Computed values

tetragonal La$_2$AgGa$_4$Al$_3$ [P-4m2, No. 115]; r2SCAN; orbital-resolved DOS at E$_F$ for La 5d (eV⁻¹ per La atom): 0.36; orbital-resolved DOS at E$_F$ for La 4f (eV⁻¹ per La atom): 0.098; orbital-resolved DOS at E$_F$ for Ag 4d (eV⁻¹ per Ag atom): 0.044; orbital-resolved DOS at E$_F$ for Ga 4s (eV⁻¹ per Ga atom): 0.040; orbital-resolved DOS at E$_F$ for Ga 4p (eV⁻¹ per Ga atom): 0.19; orbital-resolved DOS at E$_F$ for Al 3p (eV⁻¹ per Al atom): 0.10